Calculated properties

Q: What does r²SCAN+U give for CrO₃V in P1, No. 1?
A: The ΔE_f is -2.44 eV atom⁻¹.

Task: estimate the r2SCAN result for TiMnCoPt in F-43m.
Answer: ΔE_f -0.62 eV atom⁻¹